Computed values

Q: What does r2SCAN give for YHfCo2 (P4/mmm)?
A: The energy above hull is 11 meV/atom, the cohesive energy is 5.24 eV/atom, the states at Fermi level is 0.42 per eV per atom, the unenhanced Sommerfeld coefficient is 3.92 mJ/(mol K²), the density is 9.17 g/cm³ and the formation energy with spin-orbit coupling is -0.261 eV/atom.

Task: estimate the r2SCAN result for CrPt9Ga2 (P4/mmm).
Answer: energy above hull 20 meV/atom, cohesive energy 5.44 eV/atom, states at Fermi level 0.97 per eV per atom, unenhanced Sommerfeld coefficient 27.5 mJ/(mol K²), density 18.09 g/cm³ and formation energy with spin-orbit coupling -0.388 eV/atom

Q: What does r2SCAN give for SrPd6Ag6 (Immm)?
A: The energy above hull is 13 meV/atom, the cohesive energy is 3.56 eV/atom, the states at Fermi level is 0.33 per eV per atom, the unenhanced Sommerfeld coefficient is 10.1 mJ/(mol K²) and the density is 9.84 g/cm³.

Q: What does r2SCAN give for Mg4NiSb (Immm)?
A: The energy above hull is 90 meV/atom, the cohesive energy is 2.53 eV/atom, the states at Fermi level is 0.42 per eV per atom, the unenhanced Sommerfeld coefficient is 5.88 mJ/(mol K²), the density is 3.70 g/cm³ and the formation energy with spin-orbit coupling is -0.186 eV/atom.

Task: estimate the r2SCAN result for La2Zn3Al5 (P-4m2).
Answer: energy above hull 33 meV/atom, cohesive energy 3.48 eV/atom, states at Fermi level 0.22 per eV per atom, unenhanced Sommerfeld coefficient 5.2 mJ/(mol K²) and density 5.01 g/cm³

Q: What does r2SCAN give for Zr2Cu2Al (Cmmm)?
A: The energy above hull is 33 meV/atom, the cohesive energy is 4.87 eV/atom, the states at Fermi level is 0.71 per eV per atom, the unenhanced Sommerfeld coefficient is 8.35 mJ/(mol K²) and the density is 6.63 g/cm³.

Task: estimate the r2SCAN result for Hf2CuAs3 (P-4m2).
Answer: energy above hull 77 meV/atom, cohesive energy 4.93 eV/atom, states at Fermi level 0.32 per eV per atom, unenhanced Sommerfeld coefficient 4.50 mJ/(mol K²), density 9.91 g/cm³ and formation energy with spin-orbit coupling -0.726 eV/atom

Task: estimate the r2SCAN result for TaNi6Zn (P4/mmm).
Answer: energy above hull 0.0 meV/atom, cohesive energy 4.94 eV/atom, states at Fermi level 0.52 per eV per atom, unenhanced Sommerfeld coefficient 9.76 mJ/(mol K²), density 10.84 g/cm³ and formation energy with spin-orbit coupling -0.271 eV/atom

Task: estimate the r2SCAN result for Ba2Pd6InGa (R-3).
Answer: energy above hull 54 meV/atom, cohesive energy 4.01 eV/atom, states at Fermi level 0.23 per eV per atom, unenhanced Sommerfeld coefficient 5.4 mJ/(mol K²) and density 8.14 g/cm³

Q: What does r2SCAN give for Ag4Au3Ga2 (C2/m)?
A: The energy above hull is 56 meV/atom, the cohesive energy is 3.12 eV/atom, the states at Fermi level is 0.25 per eV per atom, the unenhanced Sommerfeld coefficient is 5.31 mJ/(mol K²), the density is 12.6 g/cm³ and the formation energy with spin-orbit coupling is -0.071 eV/atom.

Q: What does r2SCAN give for Rb2PdPu3O12 (C2/m)?
A: The energy above hull is 100 meV/atom, the cohesive energy is 4.92 eV/atom, the states at Fermi level is 0.06 per eV per atom, the unenhanced Sommerfeld coefficient is 2.5 mJ/(mol K²), the density is 6.44 g/cm³ and the formation energy with spin-orbit coupling is -2.265 eV/atom.

Task: estimate the r2SCAN result for Ti45Se16 (C2/m).
Answer: energy above hull 0.0 meV/atom, cohesive energy 4.86 eV/atom, states at Fermi level 0.71 per eV per atom, unenhanced Sommerfeld coefficient 102.5 mJ/(mol K²) and density 5.65 g/cm³